Task: estimate the HSE06 hybrid DFT result for Mn2GaGe [I4mm].
Answer: total magnetic moment 7.34 μB/formula unit

Q: What does r2SCAN meta-GGA give for tetragonal Pd3Be2I [I4/mmm]?
A: The total spin moment is 0.00 μB per formula unit.

Q: What does r2SCAN meta-GGA give for orthorhombic Na2TaNbO4 [Pmma]?
A: The total spin moment is 0.00 μB/formula unit.

Q: What does r2SCAN meta-GGA give for monoclinic EuSbF8 [P2_1/m]?
A: The magnetic moment is 6.0 μB/formula unit.

Task: estimate the r2SCAN meta-GGA result for CsHgCl3 [Pnma].
Answer: total spin moment per formula unit 0.00 μB

Q: What does r2SCAN meta-GGA give for orthorhombic CrGe3 [Cmmm]?
A: The magnetic moment is 0.15 μB/formula unit.

Task: estimate the r2SCAN meta-GGA result for triclinic Mg7NiIn8F40 [P-1] (remark: the magnetic order is undecided).
Answer: net magnetic moment 2.00 μB per formula unit

Q: What does HSE06 hybrid DFT give for Fe2Zn2Ge [P-3m1] (remark: another spin order may be lower)?
A: The magnetic moment is 5.36 μB/formula unit.

Q: What does r2SCAN meta-GGA give for trigonal CsBi(SO4)2 [P-3]?
A: The net magnetic moment is 0.00 μB/formula unit.

Q: What does r2SCAN+U+rVV10 give for orthorhombic Na2FeCl4 [Pbam]?
A: The magnetic moment is 0.00 μB/formula unit.

Task: estimate the r2SCAN meta-GGA result for cubic LiRhAlSi [F-43m].
Answer: magnetic moment per formula unit 0.00 μB

Task: estimate the GGA-PBEsol result for rhombohedral La4Ti3O12 [R-3].
Answer: total spin moment 0.00 μB/formula unit

Task: estimate the HSE06+D3 result for trigonal Mg2In2Se4S [P-3m1].
Answer: net moment 0.00 μB/formula unit

Task: estimate the r2SCAN+U result for orthorhombic Sr5Fe5O14 [Pmmm].
Answer: magnetic moment per formula unit 3.54 μB

Q: What does optB86b-vdW give for tetragonal MnFeNi6 [P4/mmm]?
A: The magnetic moment per formula unit is 9.69 μB.

Task: estimate the r2SCAN meta-GGA result for Eu2Nb2O7 [C2/m].
Answer: net magnetic moment 14.00 μB/formula unit